Q: What does DFT (r2SCAN) give for HfZr5 (space group P-62m, hexagonal)?
A: The energy width ΔE of the hyperbolic window is 0.00 eV and the mean imaginary part of the interband dielectric function from 800 to 2500 nm is 43.

Task: estimate the DFT (r2SCAN) result for Ca2Pd2Hg (space group Immm, orthorhombic).
Answer: energy width ΔE of the hyperbolic window 0.00 eV and mean imaginary part of the interband dielectric function from 800 to 2500 nm 18

Task: estimate the DFT (r2SCAN) result for Rh2PdB2 (space group Cc, monoclinic).
Answer: energy width ΔE of the hyperbolic window 0.00 eV and mean imaginary part of the interband dielectric function from 800 to 2500 nm 31

Q: What does DFT (r2SCAN) give for AgZnIn2 (space group R-3m, rhombohedral)?
A: The energy width ΔE of the hyperbolic window is 0.00 eV and the mean imaginary part of the interband dielectric function from 800 to 2500 nm is 56.

Q: What does DFT (r2SCAN) give for Ca2Pd2Ga (space group Immm, orthorhombic)?
A: The energy width ΔE of the hyperbolic window is 0.00 eV and the mean imaginary part of the interband dielectric function from 800 to 2500 nm is 33.

Task: estimate the DFT (r2SCAN) result for HfZr3Cu2 (space group P4/mmm, tetragonal).
Answer: energy width ΔE of the hyperbolic window 0.00 eV and mean imaginary part of the interband dielectric function from 800 to 2500 nm 45

Q: What does r2SCAN+rVV10 give for Ba2PdGa (space group R3m, rhombohedral)?
A: The energy width ΔE of the hyperbolic window is 0.00 eV and the mean imaginary part of the interband dielectric function from 800 to 2500 nm is 27.

Task: estimate the DFT (r2SCAN) result for Pd2RhSi (space group Fmmm, orthorhombic).
Answer: energy width ΔE of the hyperbolic window 0.00 eV and mean imaginary part of the interband dielectric function from 800 to 2500 nm 39

Task: estimate the DFT (r2SCAN) result for TiCoAl (space group Pnma, orthorhombic).
Answer: energy width ΔE of the hyperbolic window 0.00 eV and mean imaginary part of the interband dielectric function from 800 to 2500 nm 44

Q: What does DFT (r2SCAN) give for Y3Mg2Zr2 (space group Cmmm)?
A: The energy width ΔE of the hyperbolic window is 0.00 eV and the mean imaginary part of the interband dielectric function from 800 to 2500 nm is 41.

Q: What does DFT (r2SCAN) give for Sc2Pt3Cu2 (space group C2/m, monoclinic)?
A: The energy width ΔE of the hyperbolic window is 0.00 eV and the mean imaginary part of the interband dielectric function from 800 to 2500 nm is 33.

Q: What does DFT (r2SCAN) give for Ca5YMg6 (space group Immm, orthorhombic)?
A: The energy width ΔE of the hyperbolic window is 0.00 eV and the mean imaginary part of the interband dielectric function from 800 to 2500 nm is 17.

Task: estimate the DFT (r2SCAN) result for SrMg10Zn2 (space group Fmmm, orthorhombic).
Answer: energy width ΔE of the hyperbolic window 0.00 eV and mean imaginary part of the interband dielectric function from 800 to 2500 nm 62

Task: estimate the DFT (r2SCAN) result for Sc4InSiC2 (space group P-6m2).
Answer: energy width ΔE of the hyperbolic window 0.52 eV and mean imaginary part of the interband dielectric function from 800 to 2500 nm 15

Task: estimate the DFT (r2SCAN) result for CmIn (space group P4/mmm, tetragonal).
Answer: energy width ΔE of the hyperbolic window 0.00 eV and mean imaginary part of the interband dielectric function from 800 to 2500 nm 28